compound, symmetry, case, functional, remark, result
gamma-manganese tetraphosphide, -, "manganese vacancy defect, site at 0.22 0.23 0.22, multiplicity 4, Wyckoff letter a", r2SCAN with HSE06 band edges, further charges may be stable, unpaired electrons (charge 0) 1; unpaired electrons (charge -1) 0.00; unpaired electrons (charge -2) 1
K2ThSeS2, C2/m, N on S's site, r2SCAN+rVV10 with HSE06 band edges, further charges may be stable, unpaired electrons (charge +2) 1; unpaired electrons (charge +1) 0.00; unpaired electrons (charge -1) 0.00
YOF, Pnma, Y vacancy, r2SCAN with HSE06 band edges, further charges may be stable, unpaired electrons (charge +2) 1; unpaired electrons (charge +1) 0.00; unpaired electrons (charge 0) 1; unpaired electrons (charge -2) 1; unpaired electrons (charge -3) 0.00
monoclinic C16H12K2O6, "P21/c, No. 14", "oxygen-site fluorine, 4e (0.08, 0.66, 0.32)", r2SCAN+rVV10 with HSE06 band edges, -, unpaired electrons (charge +1) 0.00; unpaired electrons (charge 0) 1; unpaired electrons (charge -1) 0.00
zinc-blende aluminium phosphide, -, phosphorus self-interstitial, r2SCAN with HSE06 band edges, -, unpaired electrons (charge +3) 0.00; unpaired electrons (charge +1) 0.00; unpaired electrons (charge 0) 1; unpaired electrons (charge -1) 0.00
orthorhombic TlVO(SO4)2, "P212121, No. 19", "oxygen-site chlorine, site at 0.21 0.23 0.62, multiplicity 4, Wyckoff letter a", r2SCAN with HSE06 band edges, further charges may be stable, unpaired electrons (charge +1) 0.00; unpaired electrons (charge 0) 1
orthorhombic MgPd2PtO6, "Cmmm, No. 65", "oxygen-site nitrogen, Wyckoff site 8p, x = 0.21, y = 0.37, z = 0", r2SCAN with HSE06 band edges, -, unpaired electrons (charge 0) 1; unpaired electrons (charge -1) 0.00
inverse spinel zinc orthostannate, "P4122, No. 91", tin vacancy defect, r2SCAN with HSE06 band edges, further charges may be stable, unpaired electrons (charge +3) 1; unpaired electrons (charge +1) 1; unpaired electrons (charge 0) 2; unpaired electrons (charge -1) 1; unpaired electrons (charge -2) 2
aragonite-type strontium carbonate, -, strontium-site sodium, r2SCAN with HSE06 band edges, further charges may be stable, unpaired electrons (charge 0) 1; unpaired electrons (charge -1) 0.00
CdSiP2, I-42d, Co on Cd's site, r2SCAN with HSE06 band edges, -, unpaired electrons (charge 0) 3; unpaired electrons (charge -1) 2
Cu2ZnSiTeS3, Cm, Al on Si's site, r2SCAN with HSE06 band edges, -, unpaired electrons (charge 0) 1; unpaired electrons (charge -1) 0.00
ZnRh2Se4, Fd-3m, interstitial Rh, r2SCAN with HSE06 band edges, further charges may be stable, unpaired electrons (charge +2) 1; unpaired electrons (charge 0) 1
BaMgTe2O7, Ama2, "Te vacancy, site 4b at 0.25 0.43 0.26", r2SCAN with HSE06 band edges, further charges may be stable, unpaired electrons (charge +3) 1; unpaired electrons (charge +2) 2; unpaired electrons (charge +1) 1; unpaired electrons (charge 0) 0.00
tetragonal BeCdSi2P4, "I-4, No. 82", silicon antisite on the beryllium site, r2SCAN with HSE06 band edges, further charges may be stable, unpaired electrons (charge +2) 0.00; unpaired electrons (charge +1) 1; unpaired electrons (charge 0) 0.00
tetragonal scheelite BiVO4, I41/a, interstitial O, r2SCAN with HSE06 band edges, -, unpaired electrons (charge +2) 2; unpaired electrons (charge 0) 0.00; unpaired electrons (charge -2) 0.00
monoclinic C9H5N3, "P21/c, No. 14", "nitrogen vacancy defect, 4e (0.38, 0.04, 0.66)", r2SCAN+rVV10 with HSE06 band edges, -, unpaired electrons (charge +1) 0.00; unpaired electrons (charge 0) 1; unpaired electrons (charge -1) 0.00